Calculated properties

RbCuC2 (space group P42/mmc) / r2SCAN / conduction-band density-of-states effective mass 0.44 m0 / CB effective density of states at 300 K 7.3e+18 cm⁻³ / splitting between the lowest and second-lowest conduction bands 0.08 eV / valence-band hole effective mass 1.3 m0 / valence band DOS mass 8.9 m0 / effective DOS Nv (T = 300 K) 6.7e+20 cm⁻³
Cs6HI3Cl2 (space group C2/m) / r2SCAN+rVV10 / conduction-band density-of-states effective mass 1.5 m0 / CB effective density of states at 300 K 4.7e+19 cm⁻³ / splitting between the lowest and second-lowest conduction bands 0.17 eV / valence-band hole effective mass 22 m0 / valence band DOS mass 13 m0 / effective DOS Nv (T = 300 K) 1.1e+21 cm⁻³
RhPS (space group Pca21) / r2SCAN / conduction-band density-of-states effective mass 1.6 m0 / CB effective density of states at 300 K 5.1e+19 cm⁻³ / splitting between the lowest and second-lowest conduction bands 0.06 eV / valence-band hole effective mass 0.67 m0 / valence band DOS mass 2.6 m0 / effective DOS Nv (T = 300 K) 1.1e+20 cm⁻³
CaPdO3 (space group Cmcm) / r2SCAN / conduction-band density-of-states effective mass 3.7 m0 / CB effective density of states at 300 K 1.8e+20 cm⁻³ / splitting between the lowest and second-lowest conduction bands 0.00 eV / valence-band hole effective mass 2.5 m0 / valence band DOS mass 5.3 m0 / effective DOS Nv (T = 300 K) 3.1e+20 cm⁻³
CsFeMo2O8 (space group P-3) / r2SCAN+U / conduction-band density-of-states effective mass 7.1 m0 / CB effective density of states at 300 K 4.8e+20 cm⁻³ / separation between the lowest conduction band and the next one of the same spin 0.06 eV / valence-band hole effective mass 8.6 m0 / valence band DOS mass 12 m0 / effective DOS Nv (T = 300 K) 1e+21 cm⁻³
MgGeF6 (space group R-3) / r2SCAN / conduction-band density-of-states effective mass 0.65 m0 / CB effective density of states at 300 K 1.3e+19 cm⁻³ / splitting between the lowest and second-lowest conduction bands 4.98 eV / valence-band hole effective mass 13 m0 / valence band DOS mass 24 m0 / effective DOS Nv (T = 300 K) 2.9e+21 cm⁻³
C30H8F10N4 (space group P-1) / r2SCAN+rVV10 / conduction-band density-of-states effective mass 4.7 m0 / CB effective density of states at 300 K 2.6e+20 cm⁻³ / splitting between the lowest and second-lowest conduction bands 0.23 eV / valence-band hole effective mass 3.2 m0 / valence band DOS mass 5.6 m0 / effective DOS Nv (T = 300 K) 3.3e+20 cm⁻³
GaAlO3 (space group Pna21) / r2SCAN / conduction-band density-of-states effective mass 0.34 m0 / CB effective density of states at 300 K 4.9e+18 cm⁻³ / splitting between the lowest and second-lowest conduction bands 2.15 eV / valence-band hole effective mass 12 m0 / valence band DOS mass 13 m0 / effective DOS Nv (T = 300 K) 1.2e+21 cm⁻³